K2Ni3Se4 (010) (#70), 5.2 Å slab / DFT-PBEsol / surface energy σ: 0.74 J/m²
CaLa2Ag3 (P4/mmm), (103) surface, ending in CaLa2Ag3 over CaLa2Ag3 / DFT (r2SCAN) / surface energy σ: 0.78 J/m²
MgTa9MoGa (P3c1), (10-10) surface / DFT (r2SCAN) / surface energy σ: 2.18 J/m²
NbTi2SiC4 (11-20) (#156), 4.9 Å slab / DFT-PBEsol / surface energy σ: 2.06 J/m²
YZrRu (Pnma), (112) surface / DFT-PBEsol / surface energy σ: 1.52 J/m²
Zr2Co3Si4 (110) (#64), 9.6 Å slab / DFT-PBEsol / surface energy σ: 2.49 J/m²
AcHO (111) (#216) / DFT (r2SCAN) (remark: may be polar) / surface energy σ: 0.93 J/m²
Cu27Ag13 (01-1) (#1) / DFT (r2SCAN) / surface energy σ: 1.32 J/m²
Y2Hf2N3 (01-18) (#166) / DFT (r2SCAN) / surface energy σ: 1.22 J/m²
BaAu2SbAs (100) (#11), outermost layer Au, subsurface BaAuAs / r2SCAN+rVV10 / surface energy σ: 0.76 J/m²
SiS2 (100) (#33), 11.7 Å slab / optB88-vdW (remark: doubtful: it includes the strain energy of another functional's geometry) / surface energy σ: 0.80 J/m²
hexagonal Cr5Si3 (P63/mcm), (10-12) surface / DFT (r2SCAN) / surface energy σ: 1.94 J/m²